DFT results

HSE06 + spin-orbit coupling run on chalcopyrite MgSiAs2 in I-42d, holes finished: Seebeck coefficient S at T = 900 K and doping concentration 1e+18 cm⁻³ = 664 μV/K, Seebeck coefficient S at T = 900 K and doping concentration 1e+19 cm⁻³ = 468 μV/K, Seebeck coefficient S at T = 900 K and doping concentration 1e+20 cm⁻³ = 287 μV/K, Seebeck coefficient S at T = 900 K and doping concentration 1e+21 cm⁻³ = 142 μV/K